First-principles data

Crystal & Symmetry & Method & Result \\
\hline
ScTa6Cl18 & R-3, rhombohedral & DFT-r2SCAN & average Bader volume per Sc atom 9.9 Å³; average Bader volume per Ta atom 13.7 Å³; average Bader volume per Cl atom 27.4 Å³ \\
Ti2MnCo & P4/mmm, tetragonal & DFT-r2SCAN & average Bader volume per Ti atom 9.8 Å³; average Bader volume per Mn atom 15.9 Å³; average Bader volume per Co atom 16.6 Å³ \\
Ba2Fe2AlF11 & P32, trigonal & r2SCAN+U & average Bader volume per Ba atom 23.7 Å³; average Bader volume per Fe atom 10.0 Å³; average Bader volume per Al atom 3.0 Å³; average Bader volume per F atom 13.7 Å³ \\
LuRu & Pm-3m, cubic & DFT-r2SCAN & average Bader volume per Lu atom 13.6 Å³; average Bader volume per Ru atom 22.7 Å³ \\
CoPt2Se6 & C2/m, monoclinic & r2SCAN+rVV10 & average Bader volume per Co atom 10.4 Å³; average Bader volume per Pt atom 17.4 Å³; average Bader volume per Se atom 23.9 Å³ \\
Hf6PtAu & Pm-3, cubic & DFT-r2SCAN & average Bader volume per Hf atom 17.0 Å³; average Bader volume per Pt atom 28.7 Å³; average Bader volume per Au atom 27.7 Å³ \\
Zr2Fe & Pnma, orthorhombic & DFT-r2SCAN & average Bader volume per Zr atom 17.1 Å³; average Bader volume per Fe atom 22.9 Å³ \\
TaNi12In3 & P4/mmm, tetragonal & DFT-r2SCAN & average Bader volume per Ta atom 12.4 Å³; average Bader volume per Ni atom 12.0 Å³; average Bader volume per In atom 14.1 Å³ \\
K3LaY2Se6 & C2/m, monoclinic & r2SCAN+rVV10 & average Bader volume per K atom 21.4 Å³; average Bader volume per La atom 21.9 Å³; average Bader volume per Y atom 15.5 Å³; average Bader volume per Se atom 39.8 Å³ \\
PtBrCl3 & Cc & r2SCAN+rVV10 & average Bader volume per Pt atom 14.8 Å³; average Bader volume per Br atom 32.0 Å³; average Bader volume per Cl atom 25.5 Å³ \\
Ca2IrGe3 & Fmmm, orthorhombic & DFT-r2SCAN & average Bader volume per Ca atom 14.3 Å³; average Bader volume per Ir atom 30.1 Å³; average Bader volume per Ge atom 24.9 Å³ \\
CsGdZnS3 & Cmcm, orthorhombic & r2SCAN+rVV10 & average Bader volume per Cs atom 36.8 Å³; average Bader volume per Gd atom 16.3 Å³; average Bader volume per Zn atom 13.0 Å³; average Bader volume per S atom 32.2 Å³ \\
CrCo3Ni4 & I4/mmm, tetragonal & DFT-r2SCAN & average Bader volume per Cr atom 9.6 Å³; average Bader volume per Co atom 10.7 Å³; average Bader volume per Ni atom 11.2 Å³ \\
Tl2Mn(SO4)2·6H2O & P21/c, monoclinic & r2SCAN+U+rVV10 & average Bader volume per Tl atom 30.1 Å³; average Bader volume per Mn atom 10.2 Å³; average Bader volume per H atom 1.6 Å³; average Bader volume per S atom 3.6 Å³; average Bader volume per O atom 16.9 Å³ \\
C11H8BrN3O & P-1, triclinic & r2SCAN+rVV10 & average Bader volume per C atom 9.5 Å³; average Bader volume per H atom 5.7 Å³; average Bader volume per O atom 16.8 Å³; average Bader volume per N atom 14.6 Å³; average Bader volume per Br atom 34.6 Å³ \\
Cr2Ni9Cu & P4/mmm, tetragonal & DFT-r2SCAN & average Bader volume per Cr atom 9.7 Å³; average Bader volume per Ni atom 11.2 Å³; average Bader volume per Cu atom 10.6 Å³ \\